Computed values

monoclinic hafnium oxide [P2_1/c, no. 14], vacancy-indium pair (Va(O)–In(Hf)) by HSE06 hybrid DFT => E_b (In(Hf)^{×} + Va(O)^{••} ⇌ (In(Hf)-Va(O))^{••}, energy released on pairing) 0.69 eV, E_b (In(Hf)′ + Va(O)^{••} ⇌ (In(Hf)-Va(O))^{•}, energy released on pairing) 1.04 eV, E_b (In(Hf)′ + Va(O)^{×} ⇌ (In(Hf)-Va(O))′, energy released on pairing) 1.65 eV, E_b (In(Hf)′ + Va(O)′ ⇌ (In(Hf)-Va(O))′′, energy released on pairing) 1.51 eV, E_b (In(Hf)′ + Va(O)′′ ⇌ (In(Hf)-Va(O))′′′, energy released on pairing) 1.48 eV